First-principles data

According to HSEsol, Ti2NbAl9 (space group Fmmm) has a cell volume V of 741.0 Å³ and a number of formula units Z of 4.

According to DFT-HSE06, CsNiI3 (space group P63/mmc) (remark: not the ground state) has a unit cell volume of 398.6 Å³, a number of atoms in the cell of 10 and a volume per atom of 39.86 Å³.

According to SevenNet-l3i5+D3(BJ) (machine-learned potential), SnSi4C5 (space group R3m) has a cell volume (hexagonal axes, 30 atoms) of 341.4 Å³.

At the DFT-r2SCAN level, hcp Y (space group P63/mmc) shows a unit cell volume (2 atoms) of 67.48 Å³.

At the r²SCAN+rVV10 level, SnSi3O6 (space group R-3) shows a cell volume (hexagonal axes, 60 atoms) of 766.1 Å³ and a volume per atom of 12.77 Å³.

At the DFT-PBEsol level, GaSb-I shows a cell volume V (8 atoms) of 228.4 Å³.

At the DFT (LDA) level, NaSbTe2 (space group C2/c) shows a unit cell volume of 470.8 Å³, a number of atoms in the cell of 16 and a volume per atom of 29.43 Å³.

According to rVV10, GeAs4STe6 (space group P-3m1) has a unit cell volume (Z = 1) of 337.9 Å³.

According to PET-MAD-S 1.6 (machine-learned potential), Hf2CN (space group P4/mmm) has a unit cell volume (Z = 1) of 48.21 Å³.

At the AM05 level, Ni2SnGe3 (space group Pn-3m) shows a volume of the unit cell (12 atoms) of 196.8 Å³.

At the SCAN level, SrGa2S4 (space group I422) shows a cell volume V of 331.4 Å³ and a number of atoms in the cell of 14.

According to DFT-PBEsol, rock salt InAs (space group Fm-3m) has a cell volume of 181.0 Å³ and a number of atoms in the cell of 8.